Within HSE06 with spin–orbit coupling, SnScAgS4 (Imma) is found to have a Seebeck coefficient S of the undoped material at 600 K of -403 uV/K and a Seebeck coefficient S of the undoped material at 900 K of -275 uV/K. Zn4RbP3 (P4/mmm) was studied in HSE06 with spin–orbit coupling, where its Seebeck coefficient S of the undoped material at 600 K equals -381 uV/K and its Seebeck coefficient S of the undoped material at 900 K equals -255 uV/K. Within r2SCAN with spin–orbit coupling, ThAgPO (P4/nmm) (remark: The undoped crystal's own electrons and holes change the coefficient by 10 μV/K or more up to 10¹⁸ per cm³ at 300 K, up to 10¹⁹ at 600 K and up to 10¹⁹ at 900 K, and the second set's often at heavier doping and lower temperature too. Those values hang on the gap, and on giving electrons and holes the same relaxation time. r2SCAN usually makes a gap too narrow. HSE06 gives these bands a gap of 0.30 eV) is found to have an undoped a-axis Seebeck coefficient at 300 K of -49 uV/K, an undoped a-axis Seebeck coefficient at 600 K of -36 uV/K, an undoped a-axis Seebeck coefficient at 900 K of -19 uV/K, an intrinsic Scc(300 K) of 85 uV/K, an intrinsic Scc(600 K) of 80 uV/K and an intrinsic Scc(900 K) of 92 uV/K. Pd4Ti3Sb4 (I-42m) was studied in r2SCAN with spin–orbit coupling (remark: The undoped crystal's own electrons and holes change the coefficient by 10 μV/K or more up to 10¹⁸ per cm³ at 600 K and up to 10¹⁹ at 900 K, and the second set's often at heavier doping and lower temperature too. Those values hang on the gap, and on giving electrons and holes the same relaxation time), where its undoped a-axis Seebeck coefficient at 600 K equals 256 uV/K, its undoped a-axis Seebeck coefficient at 900 K equals 140 uV/K, its intrinsic Scc(600 K) equals -199 uV/K and its intrinsic Scc(900 K) equals -23 uV/K. Within r2SCAN with spin–orbit coupling, Cu9SbAs2S12 (I-42m) (remark: The undoped crystal's own electrons and holes change the coefficient by 10 μV/K or more up to 10²⁰ per cm³ at 300 K, up to 10²⁰ at 600 K and up to 10²¹ at 900 K, and the second set's often at heavier doping and lower temperature too. Those values hang on the overlap, and on giving electrons and holes the same relaxation time. r2SCAN can close a real gap. HSE06 gives these bands a gap of 0.62 eV) is found to have an undoped a-axis Seebeck coefficient at 300 K of 12 uV/K, an intrinsic Scc(300 K) of 113 uV/K, an intrinsic Scc(600 K) of 136 uV/K and an intrinsic Scc(900 K) of 152 uV/K. Within HSE06 with spin–orbit coupling, CuScSi (P-62m) is found to have a Seebeck coefficient S of the undoped material at 300 K of -9 uV/K, a Seebeck coefficient S of the undoped material at 600 K of -16 uV/K and a Seebeck coefficient S of the undoped material at 900 K of -14 uV/K. Within r2SCAN with spin–orbit coupling, InCd2CuS4 (I-42m) (remark: The undoped crystal's own electrons and holes change the coefficient by 10 μV/K or more up to 10¹⁸ per cm³ at 600 K and up to 10¹⁹ at 900 K, and the second set's often at heavier doping and lower temperature too. Those values, of which some even have their sign reversed, hang on the gap, and on giving electrons and holes the same relaxation time. r2SCAN usually makes a gap too narrow. HSE06 gives these bands a gap of 1.47 eV) is found to have a Seebeck coefficient S of the undoped material at 600 K of -401 uV/K and a Seebeck coefficient S of the undoped material at 900 K of -267 uV/K. Within r2SCAN with spin–orbit coupling, ZrHfCa2N4 (P2/m) (remark: The undoped crystal's own electrons and holes change the coefficient by 10 μV/K or more up to 10¹⁸ per cm³ at 900 K, and the second set's often at heavier doping and lower temperature too. Those values hang on the gap, and on giving electrons and holes the same relaxation time. r2SCAN usually makes a gap too narrow. HSE06 gives these bands a gap of 1.37 eV) is found to have an intrinsic thermopower along the most conductive direction at 600 K of -180 uV/K, an intrinsic thermopower along the most conductive direction at 900 K of -156 uV/K, a Seebeck coefficient α without doping (second most conductive axis, T = 600 K) of -163 uV/K, a Seebeck coefficient α without doping (second most conductive axis, T = 900 K) of -148 uV/K, a thermopower S at 600 K (undoped, direction of third-highest electrical conductivity) of -450 uV/K and a thermopower S at 900 K (undoped, direction of third-highest electrical conductivity) of -335 uV/K. Within r2SCAN with spin–orbit coupling, 2H delafossite copper gallium oxide (remark: The undoped crystal's own electrons and holes change the coefficient by 10 μV/K or more up to 10¹⁸ per cm³ at 900 K, and the second set's often at heavier doping and lower temperature too. Those values hang on the gap, and on giving electrons and holes the same relaxation time. r2SCAN usually makes a gap too narrow. HSE06 gives these bands a gap of 2.44 eV) is found to have a Seebeck coefficient S of the undoped material at 900 K of -418 uV/K. Within HSE06 with spin–orbit coupling, OsSc3C4 (C2/m) is found to have a thermopower S at 300 K (undoped, direction of third-highest electrical conductivity) of 19 uV/K, a thermopower S at 600 K (undoped, direction of third-highest electrical conductivity) of 33 uV/K and a thermopower S at 900 K (undoped, direction of third-highest electrical conductivity) of 38 uV/K. BaAg2GeSeS3 (Cm) was studied in HSE06 with spin–orbit coupling, where its Seebeck coefficient S of the undoped material at 900 K equals -349 uV/K. Within r2SCAN with spin–orbit coupling, Ba2ZnHfS5 (Cmc21) (remark: The undoped crystal's own electrons and holes change the coefficient by 10 μV/K or more up to 10¹⁸ per cm³ at 900 K, and the second set's often at heavier doping and lower temperature too. Those values hang on the gap, and on giving electrons and holes the same relaxation time. r2SCAN usually makes a gap too narrow. HSE06 gives these bands a gap of 1.90 eV) is found to have a Seebeck coefficient S of the undoped material at 900 K of -543 uV/K.